## lithium tetrachlorogallate (LiGaCl4) in P21/c
r2SCAN results
rms displacement at 298 K (Cl, a): 0.170 Å
rms displacement at 298 K (Cl, b): 0.204 Å
rms displacement at 298 K (Cl, c): 0.187 Å